Co4Si5 (space group P2_1/m) / r2SCAN meta-GGA / cell volume V (Z = 2): 213.5 Å³ / volume per atom: 11.86 Å³
Nb3Ir (space group Pm-3n) / PET-OMAD-S (machine-learned potential) / volume of the unit cell (8 atoms): 133.8 Å³